Calculated properties

## Sc2ZrPtO [P4/mmm]
DFT-r2SCAN results
2p-projected electron count per O site in the occupied bands: 4.9
O 2p-band center vs. EF (occupied states): -7.38 eV

## Heusler HoAg2In
DFT-r2SCAN results
5p-projected electron count per In site in the occupied bands: 2.7
In 5p-band center vs. EF (occupied states): -2.53 eV

## Na2RhTeO6 [R3]
DFT-r2SCAN results
2p-projected electron count per O site in the occupied bands: 5.0
DOS-weighted average of E − E_VBM over occupied O 2p states: -3.32 eV

## Y2RhSb [Amm2]
DFT-r2SCAN results
4d-projected electron count per Y site in the occupied bands: 2.0
Y 4d-band center vs. EF (occupied states): -1.98 eV
4d-projected electron count per Rh site in the occupied bands: 8.5
Rh 4d-band center vs. EF (occupied states): -1.87 eV
5s-projected electron count per Sb site in the occupied bands: 1.5
Sb 5s-band center vs. EF (occupied states): -9.75 eV

## Gd-Pd-In compound Gd2Pd2In [P4/mbm]
DFT-r2SCAN results
5d-projected electron count per Gd site in the occupied bands: 2.0
Gd 5d-band center vs. EF (occupied states): -2.43 eV
4f-projected electron count per Gd site in the occupied bands: 7.1
Gd 4f-band center vs. EF (occupied states): -5.41 eV
4d-projected electron count per Pd site in the occupied bands: 9.3
Pd 4d-band center vs. EF (occupied states): -3.39 eV

## C12H8F2N2 [P21/c]
r2SCAN+rVV10 results
2p-projected electron count per F site in the occupied bands: 5.2
DOS-weighted average of E − E_VBM over occupied F 2p states: -6.21 eV

## La-Au-Ga compound LaAu4Ga [Cmcm]
DFT-r2SCAN results
5d-projected electron count per La site in the occupied bands: 2.2
La 5d-band center vs. EF (occupied states): -3.12 eV
4f-projected electron count per La site in the occupied bands: 0.2
La 4f-band center vs. EF (occupied states): -2.60 eV
5d-projected electron count per Au site in the occupied bands: 9.6
Au 5d-band center vs. EF (occupied states): -4.63 eV

## Y3Co7B2 (yttrium cobalt boride) [R-3m]
DFT-r2SCAN results
4d-projected electron count per Y site in the occupied bands: 2.3
Y 4d-band center vs. EF (occupied states): -2.46 eV
3d-projected electron count per Co site in the occupied bands: 7.8
Co 3d-band center vs. EF (occupied states): -2.30 eV
2p-projected electron count per B site in the occupied bands: 2.7
B 2p-band center vs. EF (occupied states): -4.02 eV